DFT results

## tetragonal ordered CuGa0.5Al0.5S2 in I-4, No. 82, electrons as charge carriers
r2SCAN + spin-orbit coupling results
(S²σ/τ)_max at T = 300 K subject to abs(S) ≥ 100 μV/K: 1.9 ×10¹⁰ W/(m K² s)
(S²σ/τ)_max at T = 600 K subject to abs(S) ≥ 100 μV/K: 5.2 ×10¹⁰ W/(m K² s)

## skippenite (Bi2TeSe2) in R-3m, No. 166, electrons as charge carriers
HSE06 + spin-orbit coupling results
(S²σ/τ)_max at T = 600 K subject to abs(S) ≥ 100 μV/K: 5.7 ×10¹⁰ W/(m K² s)
(S²σ/τ)_max at T = 900 K subject to abs(S) ≥ 100 μV/K: 12 ×10¹⁰ W/(m K² s)